Calculated properties

Task: estimate the r2SCAN result for calcium nitride (Ca3N2) in F-43m.
Answer: magnetization M 0.0 μB/atom

Q: What does r2SCAN+rVV10 give for strontium tin selenide (SrSn2Se4) in Ama2 (temperature: 300)?
A: The 4-phonon to total scattering rate ratio for heat-carrying modes (phonon BTE, r2SCAN, 300 K) is 15 % and the phonon mean free path at which the normalized cumulative κL reaches 0.5 (BTE with r2SCAN, T = 300 K) is 4.3 nm.

Q: What does r2SCAN+U give for TiCl2F in Immm?
A: The formation energy is -2.5 eV atom⁻¹.

Task: estimate the r2SCAN+rVV10 result for Cs2Sb2Al2O7 in P-3m1 (remark: doubtful).
Answer: harmonic average of the effective mass of holes over crystal directions 7.230 m0

Q: What does r2SCAN give for lithium magnesium aluminum hydride (LiMgAlH6) in P-31c?
A: The calculated density is 1.36 g/cc, the energy above the convex hull of competing phases is 10 meV per atom and the cohesive energy (E_coh) is 2.56 eV atom⁻¹.

Task: estimate the HSEsol result for copper palladium chloride (Cu2PdCl4) in C2/m (nonmagnetic calculation).
Answer: cell volume per atom 23 Å^3/atom

Q: What does PBE give for a sheet of WMoO6 in Pmc21 (2 layers) (remark: doubtful: it includes the strain energy of another functional's geometry)?
A: The cleaving energy is -0.1 J/m².

Task: estimate the r2SCAN+rVV10 result for BC2N in Pm (orbitals: B C N).
Answer: N p-projected share of the highest occupied states of the isolated monolayer 0.0 %, B s-orbital character of the CBM in the freestanding monolayer 0.0 %, B p-orbital character of the CBM in the freestanding monolayer 0.0 %, C s-orbital character of the CBM in the freestanding monolayer 0.0 %, C p-orbital character of the CBM in the freestanding monolayer 69 % and N s-orbital character of the CBM in the freestanding monolayer 0.0 %

Task: estimate the PBE result for BiGd2O3Cl3 in Pmmn.
Answer: theoretical direct band gap 3.15 eV

Task: estimate the rev-vdW-DF2 result for CdHSI in Pmn21.
Answer: formation energy -0.4 eV atom⁻¹

Q: What does r2SCAN give for the La-Ni-Rh compound La2Ni3Rh in R-3m?
A: The calculated density is 9.16 g/cc, the cohesive energy (E_coh) is 4.95 eV atom⁻¹ and the electronic density of states at the Fermi level N(EF) is 0.67 per eV per atom.

Task: estimate the HSE06 result for magnesium tungsten oxide (Mg3WO6) in R-3.
Answer: theoretical band-gap energy 4.8 eV

Q: What does r2SCAN+rVV10 give for rubidium potassium scandium bromide (Rb2KScBr6) in Fm-3m?
A: The magnetization M is 0.0 μB/atom.

Task: estimate the r2SCAN result for lithium technetium chloride (Li2TcCl6) in P-31m.
Answer: magnetization M 0.0 μB/atom

Task: estimate the MACE-MPA-0 (machine-learned potential) result for an isolated sheet of SnSb2Te4 (in-plane εxx = εyy = +2%).
Answer: strain energy Es 4.612 meV per atom and average in-plane stress σ2D (+ tensile, − compressive) 1.509 N/m

Task: estimate the r2SCAN result for ordered Na0.8Li0.2F in I4/mmm.
Answer: cell volume per atom 11 Å^3/atom